r2SCAN meta-GGA gives Ca2RhGa3 (#194) a single-crystal elastic constant C11 of 125 GPa, a single-crystal elastic constant C12 of 41.0 GPa, a single-crystal elastic constant C13 of 47.7 GPa, a single-crystal elastic constant C33 of 182 GPa and a single-crystal elastic constant C44 of 58.6 GPa.
DD-RSH-CAM gives a Se vacancy in Mg2HgZnSe4 (#121) (remark: further charges may be stable) a charge-state transition level (2+/0) referenced to the VBM of 1.57 eV and a charge-state transition level (2+/0) under the CBM of 1.19 eV.
r2SCAN meta-GGA gives ThPt2B2C (#139) a DOS(EF) (with SOC) of 0.39 per eV per atom.
r2SCAN meta-GGA gives Ca3Ni2Sn3 (#12) a single-crystal elastic constant C44 of 24.4 GPa, a single-crystal elastic constant C55 of 16.9 GPa, a single-crystal elastic constant C66 of 41.7 GPa, a single-crystal elastic constant C15 of 1.4 GPa, a single-crystal elastic constant C25 of -2.5 GPa and a single-crystal elastic constant C35 of -1.1 GPa.
r2SCAN+rVV10 gives Pt2Te3 (R-3m) (at 600 K) a percentage ratio of third-order to harmonic forces under classical thermal sampling of 25, a 100 × τ_4ph⁻¹/τ_total⁻¹ for heat-carrying modes of 12 and a wave-like tunneling share of κL in percent of 3.
HSE06 hybrid DFT predicts that a Ge vacancy complexed with interstitial H in tetragonal GeO2 (remark: the host may rearrange around v_Ge–H_i(+1); the host may rearrange around v_Ge–H_i(0); v_Ge–H_i can rearrange into a lower defect) has a charge-state transition level (+/0) referenced to the VBM of 1.08 eV and a donor ionization energy (+/0) of 2.66 eV.
r2SCAN+rVV10 predicts that ScPt3(111) grown on V2AlC(0001) has a work of separation per unit area of 5.52 J/m², a shortest interatomic distance across the interface of 2.64 angstrom and a contact potential difference (CPD) of -0.08 eV.
r2SCAN+rVV10 predicts that C4H5O3F3 (#2) has a single-crystal elastic constant C44 of 5.7 GPa, a single-crystal elastic constant C55 of 4.5 GPa, a single-crystal elastic constant C66 of 8.5 GPa, a single-crystal elastic constant C14 of 1.0 GPa, a single-crystal elastic constant C15 of 0.0 GPa and a single-crystal elastic constant C16 of 2.2 GPa.